r²SCAN+rVV10 gives monoclinic AuTe2F (Cm) (remark: metallic, and in good metals electrons carry most of the heat) a ratio of bulk modulus to shear modulus of 2.22, a vl of 2.74 km/s, a transverse sound velocity of 1.45 km/s, a Debye velocity of 1.62 km/s, a characteristic Debye temperature Θ of 167 K and a minimum lattice thermal conductivity of 0.37 W m⁻¹ K⁻¹. r²SCAN+rVV10 predicts that hexagonal Ga4TeSe3 (P63mc) (at a temperature of 300 K) has an upper cut-off frequency enclosing 50% of the integrated spectral thermal conductivity κ(ω) of 52 cm⁻¹ and an upper cut-off frequency enclosing 90% of the integrated spectral thermal conductivity κ(ω) of 89 cm⁻¹.